CuLi$_{2}$AsS$_{4}$ in I$\bar{4}$2m, Sb atom occupying a S lattice site, 1 out of 20 by DFT-PBEsol => energy of substitution 2.02 eV
Ga$_{3}$ZnSc$_{4}$ in R$\bar{3}$m by DFT-r2SCAN => reflectivity at 450 nm 53 %, reflectivity at 550 nm 57 %, reflectivity at 633 nm 58 %, reflectivity at 650 nm 58 %
YSO in Cmce by PET-MAD-S 1.6+D3(BJ) (machine-learned potential) (remark: without LO-TO splitting) => maximum zone-center phonon frequency (no LO-TO splitting) 575 cm^-1
ScIBr in P2$_{1}$/m by DFT-HSE06 => maximum absolute local magnetic moment on Sc (atomic-sphere integration) 0.56 μB
Zr2Ni2GaSb in I-42d by LDA+U (remark: doubtful: the gap is so narrow that the bands may be inverted) => harmonic average of the effective mass of holes over crystal directions 0.476 m₀
InScSe$_{2}$ in R$\bar{3}$m by DFT-r2SCAN (remark: without LO-TO splitting) => maximum zone-center phonon frequency (no LO-TO splitting) 270 cm^-1
AuCa$_{2}$O$_{2}$Br in R$\bar{3}$m by DFT (LDA) => CBM effective mass 0.53 m₀
RbSc3F10 in Pmma, holes by r2SCAN+SOC (remark: The holes are so heavy that they may hop rather than move in bands, which the calculation assumes) => absolute Seebeck coefficient S(T = 300 K) at doping level N = 1e+18 cm⁻³ 768 uV/K, absolute Seebeck coefficient S(T = 300 K) at doping level N = 1e+19 cm⁻³ 570 uV/K, absolute Seebeck coefficient S(T = 300 K) at doping level N = 1e+20 cm⁻³ 371 uV/K, absolute Seebeck coefficient S(T = 300 K) at doping level N = 1e+21 cm⁻³ 169 uV/K
BiRhBr6 in C2, sheet, 1 layer by HSE06+D3 => cleaving energy 0.14 J/m2
P63/mmc InSe(0001) on R-3m KErTe2(0001) by r2SCAN+rVV10 => ideal work of separation (W$_{sep}$) 0.233 J/m2, shortest distance across the interface 3.22 Å, dipole potential step across the interface 2.14 eV
La$_{4}$SeS$_{3}$ in Cmmm by r2SCAN+rVV10 (remark: metallic, and in good metals electrons carry most of the heat) => ratio of bulk modulus to shear modulus 2.08, v$_{l}$ 4.85 km s⁻¹, shear-wave speed c$_{s}$ 2.62 km s⁻¹, average elastic wave velocity v$_{m}$ 2.93 km s⁻¹, Debye characteristic temperature 294 K, minimum lattice thermal conductivity 0.64 W/(m K)
Bi2MgSnO6 (bismuth magnesium tin oxide) in #146, at 300 K by DFT-r2SCAN => κ$_{lat}$ 3.7 W/(m K), lattice thermal conductivity κ$_{l}$ in the absence of isotopic disorder 3.7 W/(m K), κ$_{L}$ at 100 nm grain size 2.4 W/(m K), phonon thermal diffusivity 1.5 mm²/s, constant-volume heat capacity 2.52 MJ/(m³ K), C$_{v}$-weighted anharmonic phonon linewidth as % of frequency 4.1
glassy Se$_{65}$As$_{35}$ by r2SCAN+rVV10 (remark: a learned potential made the glass) => gravimetric density 4.416 g/cm^3, Young's modulus E 15.192 GPa, average coordination number Z 2.356, average bond length 2.420 Å, energy of formation ΔE$_{f}$ -0.028 eV per atom
Au$_{4}$CuTa in P4/mmm by DFT-r2SCAN => volume 16.5 Å³/atom
CaIn2 in P63/mmc by DFT-r2SCAN => E$_{f}$ -0.59 eV per atom
GaNi$_{3}$Te$_{2}$ in P6$_{3}$/mmc by DFT-r2SCAN => net spin moment 0.00 Bohr magnetons per atom
Sc3Hf2NbN6 in C2/m by DFT-r2SCAN => density of electronic states at ε$_{F}$ 0.32 per eV per atom
Hf$_{7}$B$_{6}$CN$_{2}$ in Cmmm by DFT-r2SCAN => interband ε$_{2}$ at 0.5 eV 64, interband ε$_{2}$ at 0.75 eV 37, interband ε$_{2}$ at 1 eV 30, interband ε$_{2}$ at 1.25 eV 23, interband ε$_{2}$ at 1.5 eV 18, interband ε$_{2}$ at 2 eV 18
ReCs$_{2}$ClF$_{6}$ in C2/m by r2SCAN shifted to the HSE06 gap => theoretical offset of the absorption onset above the band gap 0.16 eV, direct absorption onset at α = 10 μm⁻¹ 6.25 eV, optical absorption coefficient for vertical transitions at a wavelength of 589 nm 0.0052 per μm, theoretical maximum power conversion efficiency of a 0.5 μm thick solar cell from direct absorption 7.9 %
V$_{2}$SnO$_{6}$ in C2/c by DFT-r2SCAN => lowest ω$_{opt}$(Γ) (< 0 if imaginary) 53.03 cm^-1
Ga$_{4}$As$_{3}$Bi in Amm2, Pm ordering by SevenNet-0 (machine-learned potential) => E − E(Amm2 ordering) 0.000 meV per atom
Nb$_{2}$KCl$_{11}$ in P$\bar{1}$ by r2SCAN+rVV10 => m$_{e}$* at 18° from [110] 1.3 m₀, m$_{e}$* at 19° from [1$\bar{1}$0] 1.7 m₀
PbHgF6 in R-3 by DFT-r2SCAN => CBM effective mass 0.53 m₀
Ba$_{2}$SiTeSe$_{3}$ in P2$_{1}$/m by DFT-r2SCAN => theoretical E$_{gap}$ 2.26 eV
TiNb$_{2}$Ta$_{2}$C$_{5}$ in R3m by DFT (LDA) => mean density of states in a window of roughly ±0.4 eV centred on E$_{F}$ 0.335 states/eV per atom
Cm2GeMoO8 in I-4 by DFT-r2SCAN => effective density of states at the valence band edge at 300 K 1.7e+21 cm^-3, energy separation to the next valence band of the same spin 0.01 eV, depth of the opposite-spin valence-band top below the VBM 0.00 eV
Cr$_{5}$Ge$_{3}$ in I4/mcm by optB88-vdW => m$_{spin}$(Cr) 1.24 μB
CoMn$_{3}$ in P4/mmm by DFT-r2SCAN => E$_{f}$ -0.10 eV per atom
Co$_{2}$Mn$_{13}$ in C2/m, at a pressure of 2.5 GPa by DFT-r2SCAN (remark: doubtful: the cell isn't fully relaxed) => theoretical E$_{gap}$ 0.00 eV
Al$_{4}$NbSc in F$\bar{4}$3m by DFT-r2SCAN => principal EFG component V$_{zz}$ at the Sc site 0.00 ×10²¹ V/m², principal EFG component V$_{zz}$ at the Nb site 0.00 ×10²¹ V/m², principal EFG component V$_{zz}$ at the Al site 0.38 ×10²¹ V/m², EFG asymmetry (Al) 0.00, absolute value of eQV_zz/h at the aluminum nucleus 1.35 MHz, highest pure quadrupole resonance frequency of aluminum 0.405 MHz
C$_{6}$H$_{11}$NO in C2/c by r2SCAN+rVV10 => elastic stiffness constant C$_{46}$ -1.2 GPa
Zn$_{2}$Ni$_{9}$Ti in P4/mmm by DFT-r2SCAN => plasma frequency 3.48 eV, root-mean-square Fermi velocity 2.96 ×10⁵ m/s, ρλ 13.9 ×10⁻¹⁶ Ω m², lowest Drude plasma frequency 2.42 eV, ω$_{p}$,max 3.90 eV, product of resistivity and electron mean free path along the most favourable axis 10.8 ×10⁻¹⁶ Ω m²